Calculated properties

Pt2Co2SiSn3 [Pm]; PBEsol; volume of the unit cell 135.9 Å³; number of atoms in the cell 8
Na3TiSb2 [Ibam]; r2SCAN; volume of the unit cell 692.6 Å³; number of atoms in the cell 24
monoclinic In₅AlP₄As₂ [Cm, no. 8]; LDA; volume of the unit cell 598.7 Å³; number of formula units Z 2
monoclinic HfMo₂O₅ [C2/m, no. 12]; r2SCAN; volume of the unit cell (16 atoms) 184.5 Å³